Computed values

MnGaAlSe4 in No. 82, at a temperature of 300 K
functional: r2SCAN+rVV10
lattice thermal conductivity within one 100 nm grain (a): 3.2 W/(m K)
lattice thermal conductivity within one 100 nm grain (b): 3.2 W/(m K)
lattice thermal conductivity within one 100 nm grain (c): 4.2 W/(m K)

AgSnTeO6 in No. 15, at a temperature of 300 K
functional: DFT-r2SCAN
lattice thermal conductivity within one 100 nm grain (a): 6.4 W/(m K)
lattice thermal conductivity within one 100 nm grain (b): 5.3 W/(m K)
lattice thermal conductivity within one 100 nm grain (c): 2.5 W/(m K)